First-principles data

## SbAsOSeS (space group P2_1/c, No. 14)
r2SCAN+D4 results
compression modulus: 21 GPa

## CoGeO3 (space group C2/c, No. 15)
r2SCAN+U results
compression modulus: 136 GPa

## Au2Cs3I (space group P4/mmm, No. 123)
DFT-LDA results
compression modulus: 21 GPa

## RhNi2Se6 (space group C2/m, No. 12)
r2SCAN+rVV10 results
compression modulus: 63 GPa

## RhV2C (space group P6_3/mmc, No. 194)
r2SCAN meta-GGA results
compression modulus: 259 GPa

## AlRbF4 (space group P4/mbm, No. 127)
r2SCAN meta-GGA results
compression modulus: 52 GPa

## Ba2Mn2PO3F7 (space group P21/c)
r2SCAN+U results
compression modulus: 58 GPa

## Ga5RhSc3 (space group P-62m, No. 189)
r2SCAN meta-GGA results
compression modulus: 108 GPa

## Cs3AsS3 (space group R3m)
DFT (PBEsol) results
compression modulus: 14 GPa

## Cd2GeSiAs4 (space group I-4)
r2SCAN+rVV10 results
compression modulus: 67 GPa

## Sn2Nb3HfC2 (space group P3m1, No. 156)
r2SCAN meta-GGA results
compression modulus: 166 GPa

## C13H14O4 (space group P-1, No. 2)
r2SCAN+rVV10 results
compression modulus: 14 GPa